Computed values

## As3La4 (I-43d)
r2SCAN+rVV10 results
cell volume V (28 atoms): 773.4 Å³